First-principles data

According to r²SCAN with HSE06's shift, melt-quenched amorphous tin indium zinc oxide (Sn0.46In0.32Zn0.22O1.62) (remark: a learned potential made the glass) has a refractive index n at λ = 633 nm of 2.110.

At the r²SCAN with HSE06's shift level, amorphous In85Si8Ga7 oxide (remark: a learned potential made the glass) shows a refractive index n at λ = 633 nm of 2.088.

At the r²SCAN with HSE06's shift level, melt-quenched amorphous B0.566C0.145N0.289:H (24 at.% H, mass density 2.698 g cm⁻³) (remark: a learned potential made the glass; this method failed a lab check: refractive index) shows a refractive index n at λ = 633 nm of 2.595.

According to r²SCAN with HSE06's shift, melt-quenched amorphous indium tin oxide (In0.55Sn0.45O1.725) (remark: a learned potential made the glass) has a refractive index n at λ = 633 nm of 2.094.